Computed values

When the O_I defect in alpha-BeI₂ is calculated with r²SCAN+rVV10 with HSE06 band edges (remark: further charges may be stable), the E(0/-) - E_VBM is 1.85 eV and the E_CBM - E(0/-) is 2.92 eV. We ran r2SCAN on NbFeSi (Pnma) and found that its stiffness matrix element C11 is 329 GPa, its stiffness matrix element C12 is 167 GPa, its stiffness matrix element C13 is 91.3 GPa, its stiffness matrix element C22 is 270 GPa, its stiffness matrix element C23 is 121 GPa and its stiffness matrix element C33 is 295 GPa. We ran r2SCAN on rhombohedral ScAlCO (No. 166) and found that its n(Sc 3d) per atom summed over filled states is 1.4, its DOS-weighted average of E − E_VBM over occupied Sc 3d states is -4.57 eV, its n(Al 3p) per atom summed over filled states is 1.4, its DOS-weighted average of E − E_VBM over occupied Al 3p states is -5.92 eV, its n(C 2p) per atom summed over filled states is 3.8 and its DOS-weighted average of E − E_VBM over occupied C 2p states is -2.59 eV. We ran r2SCAN on hexagonal SmCuAl (No. 189) and found that its incompressibility is 81 GPa. When tetragonal YZn₃Al (No. 107) is calculated with r2SCAN, the reflectance at 450 nm is 51 %, the reflectance at 550 nm is 49 %, the reflectance at 633 nm is 48 % and the reflectance at 650 nm is 48 %. When trigonal La₃Ni₂₆ (No. 164) (double counting: fixed, bands: r2scan, kelvin: 600) is calculated with r²SCAN+DMFT at 600 K with a fixed double counting, paramagnetic, the PM-state E_gap (DMFT) is 0.0 eV, the largest long-lived local moment along one axis in paramagnetic DMFT is 0.25 μB and the largest instantaneous local magnetic moment along one axis from DMFT is 1.02 μB. When PdAg2Au9 (P4/mmm) is calculated with r2SCAN, the stiffness matrix element C11 is 166 GPa, the stiffness matrix element C12 is 134 GPa, the stiffness matrix element C13 is 137 GPa, the stiffness matrix element C33 is 168 GPa, the stiffness matrix element C44 is 38.3 GPa and the stiffness matrix element C66 is 33.6 GPa. We ran r²SCAN+rVV10 with HSE06 band edges on Cu₃VS₄ (100)/Si (100) and found that its VBO (Cu₃VS₄ relative to Si) is -0.333 eV and its CBO (Cu₃VS₄ relative to Si) is 0.553 eV. When rhombohedral Y₄MgRu₂Ag (No. 166) is calculated with r2SCAN, the Mg-site Vzz is -0.14 ×10²¹ V/m², the EFG asymmetry parameter η at the Mg site is 0.00, the magnitude of CQ(Mg) is 0.689 MHz, the highest Mg NQR frequency is 0.207 MHz, the Ag-site Vzz is 0.72 ×10²¹ V/m² and the EFG asymmetry parameter η at the Ag site is 0.00. We ran r2SCAN on orthorhombic V₁₂CrAl₃ (No. 47) and found that its mean atomic volume is 13.6 A^3/atom. When orthorhombic TaRuPdPt (No. 47) is calculated with r2SCAN, the ρλ product along the least favorable axis is 17.5 ×10⁻¹⁶ Ω m². When tetragonal Ca₈AuBi₅ (No. 82) is calculated with r²SCAN+rVV10 shifted to the HSE06 gap, the refractive index at 589 nm (E ⊥ c) is 4.19 and the c-axis refractive index at 589 nm is 4.11. We ran TM on orthorhombic Cu2GeSe3 (Imm2) (+1% biaxial strain in the (010) plane, other dimensions held) and found that its electronic density of states near the Fermi level (within about 0.2 eV) is 0.153 states/eV per atom. When orthorhombic Ba₄AlSn₃ (No. 25) is calculated with r2SCAN, the elastic shear modulus is 18.0 GPa, the elastic modulus (E) is 44.7 GPa, the Poisson's ratio is 0.24, the crystal density is 4.89 g/cc, the incompressibility K is 28.9 GPa and the AU is 0.51. We ran r²SCAN+rVV10 on triclinic C₁₂H₁₄N₆Ni (No. 2) and found that its mean Bader effective charge QB of Ni is 0.79 e, its mean Bader effective charge QB of C is 0.32 e, its mean Bader effective charge QB of N is -1.37 e and its mean Bader effective charge QB of H is 0.25 e. When triclinic MnC₁₀O₂N₈H₈ (No. 2) is calculated with r²SCAN+rVV10, the elastic shear modulus is 8.7 GPa, the elastic modulus (E) is 22.6 GPa, the Poisson's ratio is 0.30, the crystal density is 1.76 g/cc, the incompressibility K is 12.5 GPa and the AU is 4.7.